Compound & Space group & Theory & Remark & Result \\
\hline
Zr$_{7}$P$_{4}$ & C2/m, no. 12 & r2SCAN & - & unit cell volume 822.8 Å³; number of formula units Z 4 \\
V2Ru3Ir3 & R-3m & r2SCAN & - & unit cell volume (hexagonal axes, 24 atoms) 327.0 Å³ \\
V3Co2Pt & P4/mmm & MACE-MPA-0 (machine-learned potential) & - & unit cell volume (Z = 1) 76.29 Å³ \\
K2Cr3As3 & Amm2 & r2SCAN & - & unit cell volume (32 atoms) 768.0 Å³ \\
LaRu$_{2}$SbN & Cmcm, no. 63 & r2SCAN & - & unit cell volume 360.6 Å³; number of formula units Z 4 \\
Cu$_{5}$V$_{2}$O$_{10}$ & C2/m, no. 12 & r2SCAN & - & unit cell volume 583.8 Å³; number of formula units Z 2; volume per atom 17.17 Å³ \\
Nb3WPt8 & Immm & SevenNet-l3i5 (machine-learned potential) & - & unit cell volume 394.8 Å³; number of formula units Z 2 \\
CrRh$_{2}$ & P6$_{3}$/mmc, no. 194 & r2SCAN & - & unit cell volume 78.07 Å³; number of formula units Z 2; volume per atom 13.01 Å³ \\
zinc-blende CdTe & F-43m & MACE-MPA-0 (machine-learned potential) & - & unit cell volume 294.6 Å³; number of formula units Z 4 \\
KNa2AsO4 & I-42m & LDA & - & unit cell volume (16 atoms) 226.7 Å³; volume per atom 14.17 Å³ \\
Ag3Sb & P63/mmc & PBEsol & - & unit cell volume 161.3 Å³; number of formula units Z 2 \\
NaTlSe$_{3}$ & Cm, no. 8 & PBEsol & - & unit cell volume (10 atoms) 259.6 Å³; volume per atom 25.96 Å³ \\
AgO & P6$_{3}$/mmc, no. 194 & PBE & - & unit cell volume 51.76 Å³; number of atoms in the cell 4; volume per atom 12.94 Å³ \\
Li$_{4}$Sr$_{3}$SnPbN$_{6}$ & Cm, no. 8 & MACE-MPA-0 (machine-learned potential) & - & unit cell volume 454.3 Å³; number of atoms in the cell 30 \\
AcUN$_{3}$ & Pm-3m, no. 221 & r2SCAN & - & unit cell volume 80.00 Å³; number of atoms in the cell 5 \\
WRu$_{5}$ & P-62m, no. 189 & r2SCAN & - & unit cell volume 83.22 Å³; number of atoms in the cell 6; volume per atom 13.87 Å³ \\
ScV$_{2}$O$_{6}$ & P2$_{1}$, no. 4 & r2SCAN+U & - & unit cell volume (18 atoms) 191.3 Å³ \\
BeSe & P4/nmm, no. 129 & HSE06+D3 & - & unit cell volume (Z = 2) 74.68 Å³ \\
YScInN$_{3}$ & P2/m, no. 10 & MACE-MPA-0 (machine-learned potential) & - & unit cell volume 157.9 Å³; number of atoms in the cell 12 \\
LaCoHf$_{2}$N$_{4}$ & P2/c, no. 13 & r2SCAN & - & unit cell volume 209.4 Å³; number of atoms in the cell 16 \\
Cu$_{2}$ZnSiSe$_{2}$S$_{2}$ & C2, no. 5 & HSE06 & - & unit cell volume 317.0 Å³; number of formula units Z 2 \\
TaVCN & P6$_{3}$mc, no. 186 & MS1 & - & unit cell volume (8 atoms) 80.44 Å³ \\
Hg$_{2}$Ge$_{2}$AsP$_{3}$ & C2, no. 5 & r2SCANh & - & unit cell volume 366.2 Å³; number of atoms in the cell 16; volume per atom 22.89 Å³ \\
In$_{6}$P$_{2}$NAs$_{3}$ & P31m, no. 157 & MACE-MPA-0 (machine-learned potential) & - & unit cell volume 309.0 Å³; number of atoms in the cell 12 \\
Hf$_{2}$TaVS$_{4}$Se$_{4}$ & C2/m, no. 12 & r2SCAN+D3(BJ) & - & unit cell volume (24 atoms) 534.7 Å³ \\
Zr$_{5}$Al & Cmmm, no. 65 & MS-PBEl & - & unit cell volume (12 atoms) 262.0 Å³; volume per atom 21.83 Å³ \\
In$_{2}$TeS & Pmn2$_{1}$, no. 31 & PBEsol & doubtful: it relaxed to a cell whose proportions differ from the given one's by over 8% & unit cell volume 219.5 Å³; number of formula units Z 2 \\
rhombohedral CaN₂Nb & No. 166 & r2SCAN & - & unit cell volume (hexagonal axes) 145.1 Å³; number of atoms in the cell 12; volume per atom 12.09 Å³ \\
KNaRu$_{2}$O$_{6}$ & C2/c, no. 15 & PBEsol & not the ground state & unit cell volume 745.6 Å³; number of formula units Z 4; volume per atom 18.64 Å³ \\
Zr$_{8}$Ga$_{2}$C$_{3}$N$_{3}$ & P-3m1, no. 164 & r2SCAN & - & unit cell volume 233.1 Å³; number of atoms in the cell 16; volume per atom 14.57 Å³ \\
Zr$_{3}$CrO & Cmcm, no. 63 & r2SCAN & - & unit cell volume 328.2 Å³; number of formula units Z 4 \\
Cs$_{2}$NaMnF$_{6}$ & Fm-3m, no. 225 & PET-OMat-S (machine-learned potential) & - & unit cell volume 699.5 Å³; number of atoms in the cell 40 \\